Q: What does r²SCAN give for Sc5Ag3 (P63/mcm, No. 193)?
A: The volume of the conventional unit cell is 341.6 Å³ and the number of formula units Z is 2.

Q: What does GGA-PBEsol give for fcc Fe (Fm-3m, No. 225) (remark: not the ground state)?
A: The cell volume (4 atoms) is 39.72 Å³.

Q: What does r²SCAN+U give for BiMn4O3(SeO3)3 (P1, No. 1)?
A: The cell volume V (Z = 1) is 249.2 Å³ and the volume per atom is 12.46 Å³.

Task: estimate the Stillinger-Weber (force field) result for ordered ZnS0.5Te0.5 (C2, No. 5).
Answer: unit cell volume (8 atoms) 193.8 Å³

Q: What does MS-PBEl give for Lu2C3N6 (R-3c, No. 167) (remark: doubtful: the cell isn't fully relaxed)?
A: The unit cell volume (hexagonal axes, Z = 6) is 1028 Å³.

Q: What does GGA-PBEsol give for Fe2Ru4MgGa (P4/mmm)?
A: The unit cell volume is 104.7 Å³ and the number of formula units Z is 1.

Q: What does PET-OMAD-S (machine-learned potential) give for ZrSn5N8 (F-43m, No. 216)?
A: The conventional cell volume (Z = 4) is 742.7 Å³.

Task: estimate the r²SCAN+rVV10 result for Zn(OH)2 (P-3m1, No. 164).
Answer: cell volume 39.50 Å³, number of formula units Z 1 and volume per atom 7.900 Å³

Task: estimate the PET-OMat-S (machine-learned potential) result for Ti2NbSb (P4/mmm, No. 123).
Answer: cell volume (Z = 1) 73.12 Å³

Q: What does PET-OMat-S (machine-learned potential) give for NbW (Cmmm)?
A: The unit cell volume (4 atoms) is 68.33 Å³.

Q: What does PET-OMat-S (machine-learned potential) give for LaFeIrAsP (C222)?
A: The cell volume is 361.6 Å³, the number of atoms in the cell is 20 and the volume per atom is 18.08 Å³.

Q: What does MACE-MPA-0+D3(BJ) (machine-learned potential) give for Lu2SeO5 (Aem2, No. 39)?
A: The volume of the conventional unit cell is 860.8 Å³, the number of atoms in the cell is 64 and the volume per atom is 13.45 Å³.

Q: What does GFN1-xTB (tight binding) give for InGaN2 (P-4m2, No. 115)?
A: The cell volume is 59.33 Å³ and the number of formula units Z is 1.

Task: estimate the DFT-LDA result for ordered ScSbSe1.5Te1.5 (Cm, No. 8).
Answer: unit cell volume (20 atoms) 521.8 Å³ and volume per atom 26.09 Å³

Task: estimate the Stillinger-Weber (force field) result for Hg2Zn5S5Se2 (R3m, No. 160).
Answer: cell volume (hexagonal axes, Z = 3) 930.2 Å³

Task: estimate the r²SCAN result for MnCo2Zn (Fm-3m, No. 225).
Answer: unit cell volume 187.7 Å³ and number of atoms in the cell 16